{"compound": "hexagonal Mg6Cd2Sn", "space_group": "P-62m", "method": "DFT (r2SCAN)", "density [g/cm³]": 4.11, "cohesive energy [eV/atom]": 1.83, "states at Fermi level [per eV per atom]": 0.341}
{"compound": "monoclinic AgBi3S5", "space_group": "C2/m", "method": "DFT (PBE)", "density [g/cm³]": 6.44, "energy above competing phases [meV/atom]": -6, "cohesive energy [eV/atom]": 3.14, "experiment": "density = 6.8 g/cm³ (pavonite, calculated from X-ray cell)"}
{"compound": "double perovskite Cs2BiInBr6", "method": "vdW-DF-cx", "density [g/cm³]": 4.43, "energy above competing phases [meV/atom]": 33}
{"compound": "Ta4VO4", "space_group": "Cmmm", "method": "DFT (PBE)", "density [g/cm³]": 12.47, "energy above competing phases [meV/atom]": 125, "cohesive energy [eV/atom]": 7.26, "states at Fermi level [per eV per atom]": 0.39}
{"compound": "orthorhombic Cs2LiAuS2", "space_group": "Cccm", "method": "r2SCAN+rVV10", "density [g/cm³]": 5.03, "energy above competing phases [meV/atom]": 21, "cohesive energy [eV/atom]": 3.34}
{"compound": "cubic Ru2TaIn", "space_group": "Fm-3m", "method": "DFT (r2SCAN)", "density [g/cm³]": 13.04, "cohesive energy [eV/atom]": 6.17}
{"compound": "WOs", "space_group": "Pmma", "system": "no spin", "method": "DFT (r2SCAN)", "density [g/cm³]": 20.73, "cohesive energy [eV/atom]": 7.92, "states at Fermi level [per eV per atom]": 0.974}
{"compound": "cubic Ba3BiCl3", "space_group": "Pm-3m", "method": "r2SCAN+rVV10", "density [g/cm³]": 4.10, "cohesive energy [eV/atom]": 4.10}